At the DFT (r2SCAN) level, the neutral nickel vacancy (VNi) in SrNi4O8 (No. 166) (Ni-rich) shows a formation energy of 4.4 eV. At the DFT (r2SCAN) level, Rh2Ge deposited on BAs(001) shows an interface energy per unit area of 0.753 J m-2. At the DFT (r2SCAN) level, RbAsO2 (rubidium metaarsenite) (No. 57) shows a total (electronic + ionic) dielectric constant of 7. At the r2SCAN+D3(BJ) level, a 2D sheet of BaV2F12 (No. 1) (1 layer) shows a formation energy of -3.2 eV per atom.